[r2SCAN+rVV10] Nd3Mg4In4 in No. 71: unit cell volume (Z = 2) = 568.9 Å³
[r2SCAN+rVV10] Na2MgSn2Se6 in No. 12: cell volume V = 550.4 Å³, number of atoms in the cell = 22
[PET-MAD-S 1.6+D3(BJ) (machine-learned potential)] CsNaLi4AsP in Pmm2: unit cell volume = 178.5 Å³, number of formula units Z = 1
[SevenNet-l3i5 (machine-learned potential)] niobium mononitride (NbN) in No. 186: volume of the conventional unit cell (Z = 2) = 53.76 Å³
[r2SCAN] Sc3AuGa3 in Imm2: unit cell volume = 265.7 Å³, number of formula units Z = 2, volume per atom = 18.98 Å³
[r2SCAN] VAlB4 in P6/mmm: conventional cell volume = 48.90 Å³, number of atoms in the cell = 6, volume per atom = 8.150 Å³
[PBEsol] alpha-MoB2 in P6/mmm: unit cell volume = 25.83 Å³, number of atoms in the cell = 3
[revPBE] rock-salt calcium telluride: volume of the unit cell = 268.5 Å³, number of atoms in the cell = 8, volume per atom = 33.56 Å³
[r2SCAN] YAg4Al in No. 216: conventional cell volume = 465.4 Å³, number of atoms in the cell = 24
[r2SCAN+U] V3O4F2 in No. 2: cell volume (18 atoms) = 191.9 Å³, volume per atom = 10.66 Å³
[r2SCAN+rVV10] TlInGa2Cl8 in P-3: unit-cell volume = 358.4 Å³, number of atoms in the cell = 12, volume per atom = 29.87 Å³
[r2SCAN] CoZn3 in No. 139: unit cell volume = 99.47 Å³, number of atoms in the cell = 8
[PBEsol] Mg2TaN3 in No. 15: unit cell volume (Z = 4) = 292.9 Å³
[PBEsol] Nb3SnO8 in No. 3: volume of the unit cell = 151.4 Å³, number of formula units Z = 1
[r2SCAN] WGeSi in No. 107: cell volume (6 atoms) = 85.35 Å³
[PBEsol] Pt3Ag in No. 65: cell volume (Z = 2) = 122.1 Å³, volume per atom = 15.26 Å³
[BEEF-vdW] Sc4AsTe4 in No. 87: conventional cell volume = 494.1 Å³, number of atoms in the cell = 18
[MACE-MPA-0 (machine-learned potential)] ScHf2Fe9 in No. 166: unit cell volume (hexagonal axes, 36 atoms) = 501.4 Å³, volume per atom = 13.93 Å³
[PET-MAD-S 1.6+D3(BJ) (machine-learned potential)] tin tetrabromide (SnBr4) in No. 14: cell volume V = 723.7 Å³, number of formula units Z = 4
[r2SCAN] Cs2Al4SiP6 in No. 115: volume of the conventional unit cell = 313.6 Å³, number of formula units Z = 1, volume per atom = 24.12 Å³
[LDA] Hf3VFe4 in No. 123: volume of the unit cell = 108.4 Å³, number of formula units Z = 1
[HSEsol] AlTi2O5 in Cmcm: cell volume V = 340.8 Å³, number of atoms in the cell = 32, volume per atom = 10.65 Å³
[r2SCAN] LiIrZn2 in No. 225: volume of the unit cell = 213.6 Å³, number of formula units Z = 4, volume per atom = 13.35 Å³
[MEAM (force field)] iron (Fe) in No. 225: cell volume (4 atoms) = 47.09 Å³